Computed values

Formula  Symmetry  Case  Functional  50% thermal conductivity accumulation frequency [cm^-1]  90% thermal conductivity accumulation frequency [cm^-1]
double perovskite NaGdMgWO6  -  calculated at 300 K  r²SCAN  52  118
NbO(PO4)  P4/n  at 300 K  r²SCAN  92  352
Zn3SeS2  No. 9  calculated at 300 K  r²SCAN  44  78
SrRh2(SeO3)4  No. 10  calculated at 600 K  r²SCAN  58  226
LiInW2O8  No. 15  calculated at 300 K  r²SCAN  55  240
CaSO4  No. 180  calculated at 300 K  r²SCAN  61  174
rhombohedral CoZrF6  R-3  at 300 K  r²SCAN+U  65  208
BaAu2GeS4  No. 23  calculated at 300 K  r²SCAN+rVV10  27  69
YRhTeO6  No. 163  calculated at 300 K  r²SCAN  74  177
Cu2ZnMnS4  No. 121  calculated at 300 K  r²SCAN  43  79
RuGa3  No. 136  calculated at 600 K  r²SCAN  50  178
In3O3N  No. 166  calculated at 300 K  r²SCAN  54  121
SrGeTeO6  P312  at 600 K  r²SCAN  79  295
Gd3AuO6  P-1  at 300 K  r²SCAN  44  143
V3O7  Pmmn  at 600 K  r²SCAN+U+rVV10  82  442
CrMoSe2S2  No. 187  calculated at 300 K  r²SCAN+rVV10  90  151
BaSb2O4  C2/m  at 300 K  r²SCAN+rVV10  46  319
Sr3Al2WO9  No. 164  calculated at 300 K  r²SCAN  91  335
K2Sn2Si2O7  No. 164  calculated at 600 K  r²SCAN  63  254
BaZn2Sb2  No. 62  calculated at 300 K  r²SCAN+rVV10  40  88
La2MgPdO6  No. 14  calculated at 600 K  r²SCAN  53  193
CsMnF4  No. 85  calculated at 300 K  r²SCAN+U  104  562
Mg3N2  No. 167  calculated at 600 K  r²SCAN  137  356
LiBaF3  Pm-3m  at 300 K  r²SCAN  83  279